Simulation summary

optB88-vdW predicts that Ir₄Rh(110) surface (#87) (12.8 Å film) has a work function of 5.22 eV.
r2SCAN meta-GGA predicts that the (111) face of blue gold (AuIn₂) has a work function of 4.12 eV.
r2SCAN meta-GGA gives YbRhSn(10-10) surface (#189) (outermost layer Yb, subsurface Rh) a work function of 3.30 eV.
r2SCAN meta-GGA gives Cr₃PdN(001) surface (#115) (outermost layer Cr, subsurface N) a work function of 4.20 eV.